formula  functional  remark  vibrational entropy at 300 K [k_B per atom]  zero-point energy [meV/atom]
silicon phosphorus oxide glass (Si₀.₈₉P₀.₁₁O₂.₀₅₅)  r²SCAN+rVV10  a learned potential made the glass  1.70  105
Se-Ge-Sb glass (33 at.% Ge and 20 at.% Sb, balance Se)  r²SCAN+rVV10  a learned potential made the glass  5.05  24.5
Al-La-O glass (cation ratio Al:La = 69:31)  r²SCAN+rVV10  a learned potential made the glass  2.12  78.4
Si₂₁.₇O₆₀.₈Ca₁₇.₅ glass  r²SCAN+rVV10  a learned potential made the glass  2.06  87.0
amorphous Hf69Sr31 oxide  r²SCAN+rVV10  a learned potential made the glass  2.72  61.7
Se-In-S glass (16 at.% In and 11 at.% S, balance Se)  r²SCAN+rVV10  a learned potential made the glass  5.12  25.6
hafnium lanthanum yttrium titanium oxide glass (La/(Hf+La+Y+Ti) = 0.25, Y/(Hf+La+Y+Ti) = 0.25, Ti/(Hf+La+Y+Ti) = 0.15)  r²SCAN+rVV10  a learned potential made the glass  2.59  62.4
amorphous Sb15Te65S20  r²SCAN+rVV10  a learned potential made the glass  5.72  20.8
amorphous Ga17Sb15Te62Se6  r²SCAN+rVV10  a learned potential made the glass  5.70  19.6
non-crystalline Ni-Nb (42.5 at.% Nb, balance Ni)  DFT-r2SCAN  a learned potential made the glass  3.88  32.7
Se-S-In glass (31 at.% S and 8 at.% In, balance Se)  r²SCAN+rVV10  a learned potential made the glass  4.92  29.4
C:H glass (47 at.% H, mass density 1.947 g cm⁻³)  r²SCAN+rVV10  a learned potential made the glass; the glass is under strong stress  0.548  241